According to PBEsol+DMFT, hexagonal tantalum iron phosphide Ta6FeP2 (P-62m) (shear strain of +1.12% between the [1-100] and [11-20] directions) has a Sommerfeld parameter γ of 17.964 mJ/(mol K²).